Computed values

Within r²SCAN with spin–orbit coupling, electrons as charge carriers in diarsenic pentasulfide (Fdd2) is found to have a thermopower at 300 K for a doping level of 1e+18 cm⁻³ of -573 μV K⁻¹, a thermopower at 300 K for a doping level of 1e+19 cm⁻³ of -376 μV K⁻¹, a thermopower at 300 K for a doping level of 1e+20 cm⁻³ of -189 μV K⁻¹ and a thermopower at 300 K for a doping level of 1e+21 cm⁻³ of -57 μV K⁻¹. Electrons as charge carriers in CuAu-I AlGaAs2 was studied in r²SCAN with spin–orbit coupling, where its thermopower at 300 K for a doping level of 1e+18 cm⁻³ equals -339 μV K⁻¹, its thermopower at 300 K for a doping level of 1e+19 cm⁻³ equals -161 μV K⁻¹, its thermopower at 300 K for a doping level of 1e+20 cm⁻³ equals -59 μV K⁻¹ and its thermopower at 300 K for a doping level of 1e+21 cm⁻³ equals -37 μV K⁻¹. Electrons in Ag6SiO4(SO4) (I41/amd) was studied in HSE06 with spin–orbit coupling, where its thermopower at 300 K for a doping level of 1e+18 cm⁻³ equals -438 μV K⁻¹, its thermopower at 300 K for a doping level of 1e+19 cm⁻³ equals -244 μV K⁻¹ and its thermopower at 300 K for a doping level of 1e+20 cm⁻³ equals -83 μV K⁻¹. Electrons as charge carriers in normal spinel magnesium thioindate was studied in r²SCAN with spin–orbit coupling, where its thermopower at 300 K for a doping level of 1e+18 cm⁻³ equals -471 μV K⁻¹, its thermopower at 300 K for a doping level of 1e+19 cm⁻³ equals -276 μV K⁻¹, its thermopower at 300 K for a doping level of 1e+20 cm⁻³ equals -108 μV K⁻¹ and its thermopower at 300 K for a doping level of 1e+21 cm⁻³ equals -28 μV K⁻¹. Within r²SCAN with spin–orbit coupling, p-type carriers in SnCa3F2 (Cmcm) (remark: The undoped crystal's own electrons and holes change the coefficient by 10 μV/K or more up to 10¹⁸ per cm³ at 900 K, and the second set's often at heavier doping and lower temperature too. Those values hang on the gap, and on giving electrons and holes the same relaxation time. r2SCAN usually makes a gap too narrow. HSE06 gives these bands a gap of 1.39 eV) is found to have a thermopower at 300 K for a doping level of 1e+18 cm⁻³ of 572 μV K⁻¹, a thermopower at 300 K for a doping level of 1e+19 cm⁻³ of 376 μV K⁻¹, a thermopower at 300 K for a doping level of 1e+20 cm⁻³ of 194 μV K⁻¹ and a thermopower at 300 K for a doping level of 1e+21 cm⁻³ of 61 μV K⁻¹. Within r²SCAN with spin–orbit coupling, p-type carriers in aragonite-type strontium carbonate is found to have a thermopower at 300 K for a doping level of 1e+18 cm⁻³ of 705 μV K⁻¹, a thermopower at 300 K for a doping level of 1e+19 cm⁻³ of 507 μV K⁻¹, a thermopower at 300 K for a doping level of 1e+20 cm⁻³ of 310 μV K⁻¹ and a thermopower at 300 K for a doping level of 1e+21 cm⁻³ of 126 μV K⁻¹. Electrons in V2MoO8 (C2/m) was studied in r²SCAN with spin–orbit coupling (remark: The undoped crystal's own electrons and holes change the coefficient by 10 μV/K or more up to 10¹⁹ per cm³ at 300 K, up to 10¹⁹ at 600 K and up to 10²⁰ at 900 K, and the second set's often at heavier doping and lower temperature too. Those values hang on the gap, and on giving electrons and holes the same relaxation time. r2SCAN usually makes a gap too narrow), where its thermopower at 300 K for a doping level of 1e+18 cm⁻³ equals -185 μV K⁻¹, its thermopower at 300 K for a doping level of 1e+19 cm⁻³ equals -176 μV K⁻¹ and its thermopower at 300 K for a doping level of 1e+20 cm⁻³ equals -47 μV K⁻¹. Within HSE06 with spin–orbit coupling, electrons as charge carriers in CdNaSb (Pnma) is found to have a thermopower at 300 K for a doping level of 1e+18 cm⁻³ of -349 μV K⁻¹, a thermopower at 300 K for a doping level of 1e+19 cm⁻³ of -172 μV K⁻¹, a thermopower at 300 K for a doping level of 1e+20 cm⁻³ of -60 μV K⁻¹ and a thermopower at 300 K for a doping level of 1e+21 cm⁻³ of -30 μV K⁻¹. Electrons in CoInTeO6 (P312) was studied in HSE06 with spin–orbit coupling, where its thermopower at 300 K for a doping level of 1e+18 cm⁻³ equals -356 μV K⁻¹, its thermopower at 300 K for a doping level of 1e+19 cm⁻³ equals -171 μV K⁻¹ and its thermopower at 300 K for a doping level of 1e+20 cm⁻³ equals -44 μV K⁻¹. Electrons in Ca3Ga2As4 (Pnnm) was studied in HSE06 with spin–orbit coupling, where its thermopower at 300 K for a doping level of 1e+18 cm⁻³ equals -260 μV K⁻¹, its thermopower at 300 K for a doping level of 1e+19 cm⁻³ equals -145 μV K⁻¹, its thermopower at 300 K for a doping level of 1e+20 cm⁻³ equals -111 μV K⁻¹ and its thermopower at 300 K for a doping level of 1e+21 cm⁻³ equals -16 μV K⁻¹. P-type carriers in Ca2Ga2SiO8H2 (I-42m) was studied in r²SCAN with spin–orbit coupling (remark: The holes are so heavy that they may hop rather than move in bands, which the calculation assumes), where its thermopower at 300 K for a doping level of 1e+18 cm⁻³ equals 787 μV K⁻¹, its thermopower at 300 K for a doping level of 1e+19 cm⁻³ equals 589 μV K⁻¹, its thermopower at 300 K for a doping level of 1e+20 cm⁻³ equals 390 μV K⁻¹ and its thermopower at 300 K for a doping level of 1e+21 cm⁻³ equals 187 μV K⁻¹. Within HSE06 with spin–orbit coupling, electrons as charge carriers in potassium fluoroboratoberyllate (R32) is found to have a thermopower at 300 K for a doping level of 1e+18 cm⁻³ of -424 μV K⁻¹, a thermopower at 300 K for a doping level of 1e+19 cm⁻³ of -232 μV K⁻¹ and a thermopower at 300 K for a doping level of 1e+20 cm⁻³ of -79 μV K⁻¹. Holes in NbO2F (Ima2) was studied in HSE06 with spin–orbit coupling, where its thermopower at 300 K for a doping level of 1e+18 cm⁻³ equals 733 μV K⁻¹, its thermopower at 300 K for a doping level of 1e+19 cm⁻³ equals 535 μV K⁻¹, its thermopower at 300 K for a doping level of 1e+20 cm⁻³ equals 337 μV K⁻¹ and its thermopower at 300 K for a doping level of 1e+21 cm⁻³ equals 145 μV K⁻¹. Within HSE06 with spin–orbit coupling, electrons as charge carriers in TeSe2 (C2) is found to have a thermopower at 300 K for a doping level of 1e+18 cm⁻³ of -338 μV K⁻¹, a thermopower at 300 K for a doping level of 1e+19 cm⁻³ of -157 μV K⁻¹, a thermopower at 300 K for a doping level of 1e+20 cm⁻³ of -69 μV K⁻¹ and a thermopower at 300 K for a doping level of 1e+21 cm⁻³ of -53 μV K⁻¹. Within HSE06 with spin–orbit coupling, p-type carriers in AlGeTe (R-3m) is found to have a thermopower at 300 K for a doping level of 1e+18 cm⁻³ of 380 μV K⁻¹, a thermopower at 300 K for a doping level of 1e+19 cm⁻³ of 195 μV K⁻¹ and a thermopower at 300 K for a doping level of 1e+20 cm⁻³ of 64 μV K⁻¹. Within HSE06 with spin–orbit coupling, electrons as charge carriers in WAg3O3F3 (R3) is found to have a thermopower at 300 K for a doping level of 1e+18 cm⁻³ of -447 μV K⁻¹, a thermopower at 300 K for a doping level of 1e+19 cm⁻³ of -254 μV K⁻¹, a thermopower at 300 K for a doping level of 1e+20 cm⁻³ of -93 μV K⁻¹ and a thermopower at 300 K for a doping level of 1e+21 cm⁻³ of -25 μV K⁻¹.